DFT results

r2SCAN+rVV10 predicts that BrClGe (space group C2/m) (P = 6 GPa) has a lattice parameter a of 11.16 Å, a unit-cell edge length b of 3.735 Å, a unit-cell parameter c of 6.820 Å, a density of 4.472 g/cc, an average nearest-neighbor distance of 2.521 Å and a minimum distance from Ge to its nearest neighbors of 2.445 Å.